Ba2CoCu2O2S2 (space group I4/mmm, #139), at 12 GPa | PET-OMat-S (machine-learned potential) (remark: doubtful: it relaxed to a cell whose proportions differ from the given one's by over 8%) | wavenumber of the lowest-lying optical phonon at the Brillouin zone centre (negative if imaginary) 71.86 cm^-1
InAs1−xPx (x = 0.4375)/In0.875Al0.125As0.4375P0.5625 heterostructure on InAs0.5625P0.4375(001) | HSE06+SOC | CBO (In0.875Al0.125As0.4375P0.5625 − InAs0.5625P0.4375) 0.227 eV | VBO (InAs0.5625P0.4375 − In0.875Al0.125As0.4375P0.5625) 0.060 eV | calculated E_g(InAs0.5625P0.4375) 0.741 eV | calculated E_g(In0.875Al0.125As0.4375P0.5625) 1.028 eV